Computed values

Mo6HfS14I4Br2Cl6 (C2); r2SCAN+D4; net magnetic moment 0.00 μB/formula unit